Computed values

compound & symmetry & theory & cell volume [Å³] & number of atoms in the cell \\
\hline
AuCu3-type ScIn3 & Pm-3m & DFT (PBEsol) & 88.43 & 4 \\